Simulation summary

| Formula | Symmetry | Method | Compression modulus [GPa] |
|---|---|---|---|
| Ba<sub>2</sub>AgZnN | P2<sub>1</sub>/m | r²SCAN+rVV10 | 31 |
| dicesium uranium hexabromide (Cs₂UBr₆) | Fm3̄m | r²SCAN+U | 11 |
| Ni<sub>2</sub>Te<sub>3</sub>O<sub>8</sub> | C2/c | r²SCAN+U | 57 |
| half-Heusler LiInSn | F-43m | DFT-r2SCAN | 40 |
| nickel dioxide (NiO<sub>2</sub>) | C2/m | DFT-r2SCAN | 150 |
| ZrRh | Cmcm | DFT-r2SCAN | 168 |
| Ba<sub>2</sub>RhC<sub>2</sub> | P-3m1 | DFT-r2SCAN | 62 |
| RuCu<sub>3</sub>Ni<sub>2</sub> | P3m1 | DFT-PBEsol | 209 |